Calculated properties

trigonal Se (P3121) | PBE+SOC | unit cell volume 89.55 Å³ | number of atoms in the cell 3
Ti₂Mo₃ (C2/m, no. 12) | rev-vdW-DF2 | unit cell volume 156.9 Å³ | number of formula units Z 2
InAlTe₂ (R3m, no. 160) | PET-OMAD-S (machine-learned potential) | unit cell volume (hexagonal axes) 327.1 Å³ | number of formula units Z 3
Cs₃AgAuCl₂Br₃ (I4mm, no. 107) | MACE-MPA-0 (machine-learned potential) | unit cell volume 799.4 Å³ | number of formula units Z 2
η-Hf3N2 (R-3m) | hybrid DFT (HSE06) | unit cell volume (hexagonal axes) 208.1 Å³ | number of formula units Z 3
B2Al3P5 (R3m) | DFT (PBEsol) | unit cell volume (hexagonal axes, 30 atoms) 504.1 Å³ | volume per atom 16.80 Å³
WNbRuNi (Pmmm) | DFT (PBEsol) | unit cell volume 56.51 Å³ | number of formula units Z 1 | volume per atom 14.13 Å³
hemimorphite (Zn₄Si₂O₇(OH)₂·H₂O) | PBE0 | unit cell volume (Z = 2) 465.6 Å³